[DFT-r2SCAN] Al7Ag5Ca (Imm2): cell volume = 460.2 Å³, number of formula units Z = 2
[AM05] OsSc2Mg3 (P4/mmm): unit cell volume (Z = 1) = 123.8 Å³, volume per atom = 20.63 Å³